Computed values

| Crystal | Space group | Case | Functional | Direction-averaged surface stress (tensile positive) [N/m] |
|---|---|---|---|---|
| Cd$_{2}$OS | I$\bar{4}$2d, #122 | (001) face, a half layer of Cd termination above OS | DFT (r2SCAN) | -0.2 |
| Ba$_{3}$SnO | Imma, #74 | (121) face, 2 Ba termination above Ba$_{2}$Sn$_{2}$O$_{2}$ | r2SCAN+rVV10 | 0.4 |
| Sc$_{4}$GeTe$_{3}$ | I4/mmm, #139 | (100) face, Sc$_{4}$GeTe$_{3}$ termination above Sc$_{4}$GeTe$_{3}$ | DFT (r2SCAN) | 1.7 |
| strontium magnesium tungstate (Sr$_{2}$MgWO$_{6}$) | I4/m, #87 | (101) face, a half layer of Mg termination above O | DFT (r2SCAN) | -1.3 |
| Hf$_{3}$AlN | Cmcm, #63 | (130) face, Al termination above 3 Hf | DFT (r2SCAN) | 2.1 |
| Bi$_{4}$In$_{2}$S$_{9}$ | P$\bar{3}$c1, #165 | (01$\bar{1}$2) face, S termination above 2 S | r2SCAN+rVV10 | 0.2 |
| LiGe | I4$_{1}$/a, #88 | (100) face, Li termination above Ge, Li and Ge | DFT (r2SCAN) | 1.2 |